Computed values

With DFT-PBEsol, we obtain for Ti4N5 (titanium nitride) in I4/m a volume of 10.0 A^3/atom.
Calculations on Rb2NaTlF6 (rubidium sodium thallium fluoride) in Fm-3m with DFT-r2SCAN yield a shortest Tl–F bond length of 2.16 angstrom, a shortest Na–F bond length of 2.23 angstrom and a shortest Rb–F bond length of 3.11 angstrom.
With r2SCAN+U, we obtain for a random alloy of Gd0.875Ca0.125TiO3 in Pnma a volume of 11.8 A^3/atom.
With Tersoff (force field), we obtain for Ge3Si2 in R-3m (+4.5% biaxial strain in the (0001) plane, other dimensions held) a ΔE vs. the undeformed cell of 52.48 meV per atom and a mean biaxial stress (tension positive) of 7.858 GPa.
Calculations on Rb(HF)(H2PO4) in Pna21 with DFT-HSE06 yield a theoretical minimum direct band gap of 7.75 eV and a theoretical band gap in the presence of spin-orbit coupling of 7.61 eV.
Calculations on CuPd2F6 (copper palladium fluoride) in P42/mnm with r2SCAN+U yield a formation enthalpy of -1.55 eV per atom.
With DFT-r2SCAN, we obtain for Sc8C3S4F in R-3m a reflectivity at 450 nm of 29 %, a reflectivity at 550 nm of 31 %, a reflectivity at 633 nm of 25 % and a reflectivity at 650 nm of 23 %.
With DFT-r2SCAN, we obtain for Cr in Im-3m (treated as non-magnetic) a volumetric mass density of 7.63 g/cc, a cohesive energy of the solid of 3.21 eV per atom and a density of states at the Fermi level of 0.583 per eV per atom. In experiments on Cr (Im-3m), the cohesive energy is 94 kcal/mol (enthalpy of vaporization, solid to gaseous atoms). In experiments on Cr (bcc, Im-3m), the density is 7.1 g/cm³ (293 K).
With DFT-r2SCAN, we obtain for the (110) surface of CaNbO4 in P-1 a surface IP of 6.17 eV.
With DFT-r2SCAN, we obtain for Ba2CaSeO6 in Fm-3m a formation enthalpy of -2.38 eV per atom.
Calculations on FrKNaSb (francium potassium sodium antimonide) in P-3m1 with r2SCAN+rVV10 yield a mean Fr Bader volume of 49.4 Å³, a mean K Bader volume of 26.0 Å³, a mean Na Bader volume of 14.2 Å³ and a mean Sb Bader volume of 76.4 Å³.
Calculations on a (02-21) slab of MgNiSb2 (magnesium nickel antimonide) in P-3m1 (treated as non-magnetic) with DFT-r2SCAN yield a specific surface energy of 0.57 J/m^2.
With r2SCAN+U, we obtain for Tl4HgPu3O12 (thallium mercury plutonium oxide) in C2/m a net μ_spin (SOC) of 5.63 μB per formula unit.
Calculations on ordered RhGe0.5Si0.5 in P21/m with DFT-r2SCAN (remark: metallic, and in good metals electrons carry most of the heat) yield a K/G of 2.32, a longitudinal elastic wave velocity (v_l) of 5.77 km/s, a S-wave velocity V_S of 3.02 km/s, a Debye sound velocity v_D of 3.37 km/s, a Debye temperature of 413 K and a theoretical minimum κ_L of 1.1 W/m·K.
Calculations on the La_Sr defect in Ruddlesden-Popper Sr2HfO4 (at the defect's most favorable μ limit) with r2SCAN with HSE06 band edges (remark: further charges may be stable; The perfect crystal gains by a distortion that a defect or a carrier set off in another calculation, so it is probably unstable at 0 K, and these numbers are for the undistorted form) yield a formation energy (charge +1, Fermi level at VBM) of -4.09 eV.
Calculations on SmSI in R-3m with r2SCAN+rVV10 yield a bulk modulus K of 26 GPa.